First-principles data

r2SCAN meta-GGA run on VCo2Pt (space group P4/mmm) finished: site moments (V) = -1.58 μB, site moments (Co) = 1.45 μB, site moments (Pt) = 0.03 μB